Computed values

[r2SCAN shifted to the HSE06 gap] PuBe₄H₁₂ [Im3̄]: energy at which direct absorption first reaches 10 per micrometre = 4.18 eV, absorption coefficient at 589 nm from direct transitions = 0.00 per μm, photovoltaic efficiency limit of a 0.5 μm film from direct optical transitions = 0.9 %